First-principles data

| Crystal | Space group | measured | Theory | Result |
|---|---|---|---|---|
| Sc3Co2Sn7 | Cmmm | - | r2SCAN | E_hull 159 meV per atom; cohesive energy per atom 3.90 eV atom⁻¹; N(EF) 0.57 per eV per atom; unenhanced Sommerfeld coefficient γ 16.1 mJ/(mol K²); volumetric mass density 6.91 g cm⁻³; spin-orbit-corrected formation energy per atom -0.199 eV atom⁻¹ |
| orthorhombic Sc6Pd5Ag | No. 71 | - | r2SCAN | E_hull 5 meV per atom; cohesive energy per atom 4.76 eV atom⁻¹; N(EF) 0.66 per eV per atom; unenhanced Sommerfeld coefficient γ 18.7 mJ/(mol K²); volumetric mass density 6.92 g cm⁻³ |
| orthorhombic Ca2Ni5Cu5 | No. 47 | - | r2SCAN | E_hull 2 meV per atom; cohesive energy per atom 4.01 eV atom⁻¹; N(EF) 0.47 per eV per atom; unenhanced Sommerfeld coefficient γ 13.3 mJ/(mol K²); volumetric mass density 6.89 g cm⁻³ |
| monoclinic HgPu(SO4)2 | No. 12 | - | r²SCAN+rVV10 | E_hull 109 meV per atom; cohesive energy per atom 4.54 eV atom⁻¹; N(EF) 0.15 per eV per atom; unenhanced Sommerfeld coefficient γ 4.2 mJ/(mol K²); volumetric mass density 5.22 g cm⁻³; spin-orbit-corrected formation energy per atom -1.752 eV atom⁻¹ |
| monoclinic LaY5S6 | No. 12 | - | r2SCAN | E_hull 11 meV per atom; cohesive energy per atom 5.81 eV atom⁻¹; N(EF) 0.48 per eV per atom; unenhanced Sommerfeld coefficient γ 13.6 mJ/(mol K²); volumetric mass density 4.92 g cm⁻³ |
| rhombohedral Na6SbF12 | No. 148 | - | r2SCAN | E_hull 70 meV per atom; cohesive energy per atom 3.66 eV atom⁻¹; N(EF) 0.74 per eV per atom; unenhanced Sommerfeld coefficient γ 33.1 mJ/(mol K²); volumetric mass density 2.97 g cm⁻³; spin-orbit-corrected formation energy per atom -2.633 eV atom⁻¹ |
| FeB-type MnB | - | Sommerfeld coefficient 5.48 mJ/(mol K²), density 6.32 g/cm³ (X-ray) | r2SCAN | E_hull 0.0 meV per atom; cohesive energy per atom 5.18 eV atom⁻¹; N(EF) 0.19 per eV per atom; unenhanced Sommerfeld coefficient γ 0.90 mJ/(mol K²); volumetric mass density 6.56 g cm⁻³ |
| LaCoC | P21/c | - | r2SCAN | E_hull 25 meV per atom; cohesive energy per atom 5.63 eV atom⁻¹; N(EF) 0.19 per eV per atom; unenhanced Sommerfeld coefficient γ 1.35 mJ/(mol K²); volumetric mass density 7.46 g cm⁻³ |
| LaCu2Ge2 | P4/nmm | - | r2SCAN | E_hull 35 meV per atom; cohesive energy per atom 4.46 eV atom⁻¹; N(EF) 0.36 per eV per atom; unenhanced Sommerfeld coefficient γ 4.25 mJ/(mol K²); volumetric mass density 7.54 g cm⁻³ |
| monoclinic La2IrGa2 | No. 12 | - | r2SCAN | E_hull 48 meV per atom; cohesive energy per atom 4.91 eV atom⁻¹; N(EF) 0.80 per eV per atom; unenhanced Sommerfeld coefficient γ 9.40 mJ/(mol K²); volumetric mass density 8.41 g cm⁻³; spin-orbit-corrected formation energy per atom -0.775 eV atom⁻¹ |
| TiPd5Cu2 | Pbam | - | r2SCAN | E_hull 39 meV per atom; cohesive energy per atom 4.48 eV atom⁻¹; N(EF) 0.36 per eV per atom; unenhanced Sommerfeld coefficient γ 6.80 mJ/(mol K²); volumetric mass density 10.39 g cm⁻³ |
| tetragonal Y5Ag4Ga | No. 123 | - | r2SCAN | E_hull 17 meV per atom; cohesive energy per atom 3.89 eV atom⁻¹; N(EF) 0.58 per eV per atom; unenhanced Sommerfeld coefficient γ 13.6 mJ/(mol K²); volumetric mass density 6.65 g cm⁻³ |
| triclinic PbPt2O4 | No. 2 | - | r2SCAN | E_hull 0.0 meV per atom; cohesive energy per atom 4.51 eV atom⁻¹; N(EF) 0.35 per eV per atom; unenhanced Sommerfeld coefficient γ 5.81 mJ/(mol K²); volumetric mass density 11.77 g cm⁻³; spin-orbit-corrected formation energy per atom -0.828 eV atom⁻¹ |
| orthorhombic FeCoGe4 | No. 65 | - | r2SCAN | E_hull 191 meV per atom; cohesive energy per atom 4.04 eV atom⁻¹; N(EF) 0.20 per eV per atom; unenhanced Sommerfeld coefficient γ 2.88 mJ/(mol K²); volumetric mass density 6.76 g cm⁻³ |
| tetragonal BaPt2P2 | No. 129 | - | r2SCAN | E_hull 163 meV per atom; cohesive energy per atom 4.92 eV atom⁻¹; N(EF) 0.51 per eV per atom; unenhanced Sommerfeld coefficient γ 6.05 mJ/(mol K²); volumetric mass density 9.47 g cm⁻³; spin-orbit-corrected formation energy per atom -0.869 eV atom⁻¹ |
| Sr2AgGa2 | C2/m | - | r2SCAN | E_hull 57 meV per atom; cohesive energy per atom 2.85 eV atom⁻¹; N(EF) 0.45 per eV per atom; unenhanced Sommerfeld coefficient γ 5.35 mJ/(mol K²); volumetric mass density 5.11 g cm⁻³ |
| tetragonal CrNi9Al2 | No. 123 | - | r2SCAN | E_hull 4 meV per atom; cohesive energy per atom 4.66 eV atom⁻¹; N(EF) 0.74 per eV per atom; unenhanced Sommerfeld coefficient γ 20.8 mJ/(mol K²); volumetric mass density 8.03 g cm⁻³ |
| monoclinic Ca2FePtO6 | No. 14 | - | r²SCAN+U | E_hull 21 meV per atom; N(EF) 0.50 per eV per atom; unenhanced Sommerfeld coefficient γ 11.8 mJ/(mol K²); volumetric mass density 6.23 g cm⁻³; spin-orbit-corrected formation energy per atom -2.064 eV atom⁻¹ |
| monoclinic NiIrAs6 | No. 12 | - | r2SCAN | E_hull 40 meV per atom; cohesive energy per atom 3.94 eV atom⁻¹; N(EF) 0.38 per eV per atom; unenhanced Sommerfeld coefficient γ 7.28 mJ/(mol K²); volumetric mass density 7.75 g cm⁻³; spin-orbit-corrected formation energy per atom -0.310 eV atom⁻¹ |
| Sc3SbP | Pmmn | - | r2SCAN | E_hull 62 meV per atom; cohesive energy per atom 4.78 eV atom⁻¹; N(EF) 0.55 per eV per atom; unenhanced Sommerfeld coefficient γ 6.55 mJ/(mol K²); volumetric mass density 4.37 g cm⁻³; spin-orbit-corrected formation energy per atom -1.180 eV atom⁻¹ |
| hexagonal Mg3AgAl3Ge2 | No. 189 | - | r2SCAN | E_hull 39 meV per atom; cohesive energy per atom 3.10 eV atom⁻¹; N(EF) 0.29 per eV per atom; unenhanced Sommerfeld coefficient γ 6.21 mJ/(mol K²); volumetric mass density 4.14 g cm⁻³ |
| orthorhombic Mo4BeB3 | No. 25 | - | r2SCAN | E_hull 9 meV per atom; cohesive energy per atom 6.08 eV atom⁻¹; N(EF) 0.40 per eV per atom; unenhanced Sommerfeld coefficient γ 7.52 mJ/(mol K²); volumetric mass density 8.38 g cm⁻³ |
| rhombohedral NiRhO2 | No. 166 | - | r²SCAN+U | E_hull 135 meV per atom; N(EF) 0.38 per eV per atom; unenhanced Sommerfeld coefficient γ 3.60 mJ/(mol K²); volumetric mass density 7.50 g cm⁻³ |
| cubic SrRuZn3 | No. 221 | - | r2SCAN | E_hull 69 meV per atom; cohesive energy per atom 2.63 eV atom⁻¹; N(EF) 0.35 per eV per atom; unenhanced Sommerfeld coefficient γ 4.15 mJ/(mol K²); volumetric mass density 5.81 g cm⁻³ |